Calculated properties

With r2SCAN, we obtain for Y3Sc2AlN6 in #12 a formation energy of -1.80 eV/atom.
Calculations on PdAuAl2 in #12 with TM yield a formation energy of -0.51 eV/atom.
With G0W0 with spin-orbit coupling, we obtain for NaIn3Cl4 in R3m a computed electronic band gap of 2.68 eV.
With r2SCAN+U+rVV10, we obtain for CsMgFe2I8 in P1 a modulus of the magnesium nuclear quadrupole coupling e²Qq/h of 1.49 MHz and a frequency of the uppermost Mg NQR line of 0.440 MHz.
Calculations on holes in SrYCuTeS2 in #63 with HSE06 + SOC yield a thermoelectric power at 900 K and a carrier density of 1e+18 cm⁻³ of 620 μV/K, a thermoelectric power at 900 K and a carrier density of 1e+19 cm⁻³ of 422 μV/K, a thermoelectric power at 900 K and a carrier density of 1e+20 cm⁻³ of 226 μV/K and a thermoelectric power at 900 K and a carrier density of 1e+21 cm⁻³ of 61 μV/K.
Calculations on Y2PdSn4 in #38 with r2SCAN yield an ωp of 3.78 eV, a √⟨v_F²⟩ of 6.65 ×10⁵ m/s, an electrical resistivity times electron MFP of 25.0 ×10⁻¹⁶ Ω m², a smallest principal plasma frequency of 2.44 eV, a Drude plasma energy (maximum over directions) of 4.32 eV and a ρλ product along the best axis of 20.2 ×10⁻¹⁶ Ω m².
Calculations on Mg2IrPt in #123 with r2SCAN yield an ε2 at 0.5 eV excluding the intraband (Drude) term of 57, an ε2 at 0.75 eV excluding the intraband (Drude) term of 33, an ε2 at 1 eV excluding the intraband (Drude) term of 23, an ε2 at 1.25 eV excluding the intraband (Drude) term of 22, an ε2 at 1.5 eV excluding the intraband (Drude) term of 21 and an ε2 at 2 eV excluding the intraband (Drude) term of 19.
Calculations on FeO (iron(II) oxide) in #3 with a study of an altermagnet's splitting in HSE06 (with r2SCAN+U's k-mesh correction) (remark: from a coarse k-mesh) yield a mean AM spin splitting at the HSE06 level of 0.073 eV.